| formula | symmetry | theory | result |
|---|---|---|---|
| Sc₂AsSe | Pmmn | PET-MAD-S 1.6 (machine-learned potential) | volume of the unit cell (Z = 2) 164.0 Å³ |
| BaSnS₂ | P2₁/c | DFT-PBE | volume of the unit cell (Z = 4) 485.2 Å³ |
| La₄Y₂O₉ | C2/m | DFT-r2SCAN | volume of the unit cell 463.2 Å³; number of atoms in the cell 30 |
| CaMgGe₂Al | I-4m2 | DFT-r2SCAN | volume of the unit cell (Z = 2) 210.5 Å³ |
| Hf₃Zr | Pm-3m | SOGGA | volume of the unit cell 86.50 Å³; number of formula units Z 1 |
| NbSbO5 | Cc | DFT-PBE | volume of the unit cell (Z = 4) 344.2 Å³; volume per atom 12.29 Å³ |
| ScMg₂Al | Fm-3m | DFT-r2SCAN | volume of the unit cell 321.3 Å³; number of formula units Z 4 |
| ScY2AlO6 | Cm | DFT-PBE | volume of the unit cell (Z = 2) 283.1 Å³ |
| ZnBeS₂ | P3m1 | r2SCAN+rVV10 | volume of the unit cell (Z = 1) 67.36 Å³ |
| Sc₄P₃Te | R-3m | DFT-r2SCAN | volume of the unit cell (hexagonal axes, 24 atoms) 487.7 Å³; volume per atom 20.32 Å³ |
| Sr₂ZrO₂S₂ | I4/mmm | DFT-r2SCAN | volume of the unit cell (Z = 2) 271.2 Å³ |
| Rb₂PdI₆ | I4/mmm | r2SCAN+rVV10 | volume of the unit cell (Z = 2) 695.9 Å³ |